Computed values

## SrPdBi (space group Pnma), dilute Zr solute
r²SCAN+rVV10 results
remark: it replaces Sr; with a chemical potential of -1.81 eV for the replaced atom
E_sol relative to the pure solute element: -0.66 eV

## orthorhombic dinickel germanide, dilute Ag solute
r²SCAN results
remark: it replaces Ge; with a chemical potential of -0.4 eV for the replaced atom
E_sol relative to the pure solute element: 1.11 eV